Simulation summary

| crystal | space group | system | functional | bulk modulus K [GPa] | observed |
|---|---|---|---|---|---|
| Ho2Ni2Sn | P4/mbm | - | DFT-r2SCAN | 96 | - |
| VMoGe4 | Cmme | 2 + 2 superlattice | DFT-PBEsol | 164 | - |
| rhombohedral HfN4Sc4 | R-3m, No. 166 | - | DFT-r2SCAN | 165 | - |
| HfTiRh2 | P4/mmm | - | DFT-r2SCAN | 199 | - |
| hexagonal NiPdSi | P-62m, No. 189 | - | DFT-PBEsol | 197 | - |
| monoclinic Cu3Ir2Pt2 | C2/m, No. 12 | - | DFT-PBEsol | 245 | - |
| rhombohedral BiLi2Na | R3m, No. 160 | - | DFT-PBEsol | 16 | - |
| hexagonal Cu2SiSr | P63/mmc, No. 194 | - | PET-MAD-S 1.6 (machine-learned potential) | 71 | - |
| tetragonal BPtRh2Sc | P4/mmm, No. 123 | - | DFT-PBEsol | 218 | - |
| monoclinic HfMn2Te4 | C2/m, No. 12 | - | r²SCAN+rVV10 | 47 | - |
| cubic FeI3 | Fd-3m, No. 227 | - | r²SCAN+U+rVV10 | 20 | - |
| rhombohedral C4NTi8 | R-3m, No. 166 | - | DFT-r2SCAN | 184 | - |
| ceria (CeO2) | Fm-3m, No. 225 | - | B3LYP | 191 | bulk modulus = 220 GPa (fluorite) |
| orthorhombic AlCuS4Sn | Imma, No. 74 | - | DFT-r2SCAN | 87 | - |
| trigonal C4Mo2TaW | P3m1, No. 156 | - | PET-OMat-S (machine-learned potential) | 336 | - |
| WV2C2Si | P63/mmc | - | PET-OMat-S (machine-learned potential) | 219 | - |